First-principles data

We ran G0W0 from r2SCAN on CsLiBe2I3BrCl2 (P1) and found that its G0W0-corrected r2SCAN minimum direct band gap is 6.69 eV and its energy difference between the lowest direct and fundamental quasiparticle gaps (G₀W₀, r²SCAN starting point) is 0.02 eV.
We ran PBEsol on Zr4AgGa (I422) (uniaxial strain ε = -0.8% along [100]) and found that its lowest ω_opt(Γ) (< 0 if imaginary) is 95.48 cm⁻¹.